DFT results

1. SrAgSb in P6_3/mmc, hexagonal, temperature: 600, bands: hse06, carriers: electrons, doping: 19: strained cells' stresses (r2SCAN) longitudinal modulus used as AMSET input 88 GPa
2. SnSe2 in P42/nmc, temperature: 300, bands: hse06, carriers: electrons, doping: 19: strained cells' stresses (r2SCAN+rVV10) longitudinal modulus used as AMSET input 45 GPa
3. YBiBr6 in R3, temperature: 300, bands: hse06, carriers: holes, doping: 19: strained cells' stresses (r2SCAN+rVV10) longitudinal modulus used as AMSET input 21 GPa
4. Cu2Mg2Se3 in R-3m, temperature: 300, bands: hse06, carriers: holes, doping: 19: strained cells' stresses (r2SCAN+rVV10) longitudinal modulus used as AMSET input 128 GPa
5. wurtzite-stannite copper magnesium tin sulfide, temperature: 300, bands: hse06, carriers: holes, doping: 19: strained cells' stresses (r2SCAN) longitudinal modulus used as AMSET input 105 GPa
6. Lu2MgSe4 in R-3m, rhombohedral, temperature: 300, bands: hse06, carriers: holes, doping: 19: strained cells' stresses (r2SCAN+rVV10) longitudinal modulus used as AMSET input 69 GPa